Simulation summary

Calculations on VCrPt14 (P4/mmm) with r²SCAN yield a vanadium 3d occupation number per atom of 3.7, a vanadium 3d band centre (filled states only, Fermi level at zero) of -2.45 eV, a chromium 3d occupation number per atom of 4.9, a chromium 3d band centre (filled states only, Fermi level at zero) of -2.27 eV, a platinum 5d occupation number per atom of 8.9 and a platinum 5d band centre (filled states only, Fermi level at zero) of -3.55 eV.
With r2SCAN+rVV10, we obtain for C15H15ClN2O3 (P-1) a carbon 2p occupation number per atom of 2.7, a normalized first moment of the occupied C 2p projected density of states about the VBM of -4.45 eV, a hydrogen 1s occupation number per atom of 0.7, a normalized first moment of the occupied H 1s projected density of states about the VBM of -4.66 eV, an oxygen 2p occupation number per atom of 4.6 and a normalized first moment of the occupied O 2p projected density of states about the VBM of -3.05 eV.
Calculations on BaSr12 (I4/m) with r²SCAN yield a barium 5p occupation number per atom of 6.0 and a barium 5p band centre (filled states only, Fermi level at zero) of -14.75 eV.
Calculations on La3Ru2Ge4 (C2/m) with r²SCAN yield a lanthanum 5d occupation number per atom of 2.1, a lanthanum 5d band centre (filled states only, Fermi level at zero) of -2.35 eV, a lanthanum 4f occupation number per atom of 0.2, a lanthanum 4f band centre (filled states only, Fermi level at zero) of -1.61 eV, a ruthenium 4d occupation number per atom of 7.4 and a ruthenium 4d band centre (filled states only, Fermi level at zero) of -2.22 eV.